Formula & Space group & Case & Theory & Remark & Result \\
\hline
Ba2LaTaO6 & C2/m & - & PBEsol & without LO-TO splitting & highest Γ-point phonon frequency 771 1/cm \\
Ti2IrPtNi2Ga2 & P-4m2 & - & HSE06 & - & formation enthalpy -0.77 eV atom⁻¹ \\
NiAsO3 & P1 & - & r²SCAN+U and HSE06 & signs depend on the cell's orientation & piezoelectric stress coefficient e31 0.11 C/m2; piezoelectric stress coefficient e32 -0.32 C/m2; piezoelectric stress coefficient e33 -0.47 C/m2; piezoelectric stress coefficient e34 -0.27 C/m2; piezoelectric stress coefficient e35 0.12 C/m2; piezoelectric stress coefficient e36 0.19 C/m2 \\
monoclinic Ga2O3 & - & In_Ga-S_O complex & PBE0 & In_Ga–S_O(+4) may not be converged; S_O(+4) may not be converged; the host may rearrange around S_O(+4) & E_bind for (In_Ga-S_O)^{+4} formed from In_Ga^{0} + S_O^{+4} (positive if bound) -0.18 eV \\
Mg2NiRh5B2 & P4/mbm & dilute O_B & r²SCAN & with a chemical potential of -1.38 eV for the replaced atom & solution energy referenced to the solute's elemental chemical potential -0.11 eV \\
Ca2AuSb & Fm-3m & N_Sb, at the defect's most favorable μ limit & r²SCAN+rVV10 with HSE06 band edges & - & ΔE_f(q = +2) with the Fermi energy at the VBM 2.79 eV; ΔE_f(q = +1) with the Fermi energy at the VBM 2.51 eV; ΔE_f(q = 0) with the Fermi energy at the VBM 2.38 eV; ΔE_f(q = -1) with the Fermi energy at the VBM 2.55 eV; ΔE_f(q = -4) with the Fermi energy at the VBM 3.91 eV \\
Ti2IrPd & P4/mmm & - & r²SCAN & - & ε_1 at 633 nm -1.1; imaginary permittivity ε″ at 633 nm 21 \\
AlSiO2N & Cc & - & r²SCAN & - & mass density 3.33 g/cm³; energy above the convex hull of competing phases 215 meV atom⁻¹; cohesive energy 6.10 eV atom⁻¹ \\